Computed values

## La<sub>2</sub>Ru<sub>12</sub>As<sub>7</sub> (P-6, #174)
r²SCAN results
cell volume (21 atoms): 333.7 Å³

## YCuIn (P-62m, #189)
HSE results
unit cell volume: 191.1 Å³
number of formula units Z: 3

## Hf<sub>6</sub>IrPbBi (P-6, #174)
r²SCAN results
volume of the unit cell: 196.4 Å³
number of atoms in the cell: 9

## NaInS<sub>2</sub> (R-3m, #166)
optB88-vdW results
unit cell volume (hexagonal axes, Z = 3): 258.8 Å³

## HgZn<sub>3</sub>S<sub>3</sub>Te (P3m1, #156)
HSE results
unit-cell volume: 189.0 Å³
number of formula units Z: 1
volume per atom: 23.62 Å³

## Mg<sub>2</sub>Zn (Fm-3m, #225)
DFT-LDA results
volume of the conventional unit cell (12 atoms): 250.4 Å³

## Y3GeC (Pm-3m)
GGA-PBEsol results
unit cell volume: 108.0 Å³
number of atoms in the cell: 5

## Sc<sub>3</sub>S<sub>4</sub> (I4/mmm, #139)
r2SCAN+D3(BJ) results
cell volume V (Z = 2): 271.1 Å³

## TaOsRh2 (P4/mmm)
r²SCAN results
unit cell volume: 58.53 Å³
number of formula units Z: 1

## MgGaAs (C2)
MACE-MPA-0 (machine-learned potential) results
remark: doubtful
volume of the conventional unit cell: 280.1 Å³
number of atoms in the cell: 12

## ilmenite (TiFeO<sub>3</sub>)
GGA-PBE results
unit cell volume (hexagonal axes, Z = 6): 315.5 Å³
volume per atom: 10.52 Å³

## KGdSe<sub>2</sub> (R-3m, #166)
GGA-PBEsol results
volume of the conventional unit cell (hexagonal axes, Z = 3): 344.8 Å³

## Cu<sub>2</sub>SiS<sub>3</sub> (Cmc2<sub>1</sub>, #36)
r²SCAN results
unit cell volume: 418.8 Å³
number of formula units Z: 4

## TaV2ZnC2 (P63/mmc)
r²SCAN results
cell volume (12 atoms): 141.8 Å³

## MgAl<sub>3</sub>SnN<sub>5</sub> (P2<sub>1</sub>, #4)
r²SCAN results
unit cell volume (Z = 4): 467.2 Å³

## LaCo<sub>2</sub>SiN (Cmcm, #63)
r²SCAN results
unit cell volume: 280.2 Å³
number of formula units Z: 4

## GdBe<sub>13</sub> (Fm-3c, #226)
r²SCAN results
unit cell volume: 1066 Å³
number of formula units Z: 8
volume per atom: 9.520 Å³

## TlTaWO<sub>6</sub> (Ima2, #46)
r²SCAN results
unit-cell volume (36 atoms): 564.8 Å³

## Cs<sub>2</sub>CuAlCl<sub>6</sub> (Fm-3m, #225)
PBE+D4+U results
cell volume V (40 atoms): 994.9 Å³

## lanthanum copper oxytelluride (P4/nmm, #129)
GGA-PBEsol results
volume of the unit cell: 156.8 Å³
number of atoms in the cell: 8

## LiTl<sub>2</sub>CuTe<sub>2</sub> (Ibam, #72)
r2SCAN+rVV10 results
volume of the conventional unit cell (Z = 4): 647.0 Å³

## MoCoIr2 (Ama2)
r²SCAN results
volume of the conventional unit cell: 218.6 Å³
number of formula units Z: 4

## half-Heusler MnPtSn (F-43m)
r²SCAN results
cell volume (12 atoms): 239.0 Å³
volume per atom: 19.92 Å³

## Ti<sub>3</sub>Zn (Pm-3m, #221)
GGA-PBE results
volume of the unit cell (Z = 1): 64.74 Å³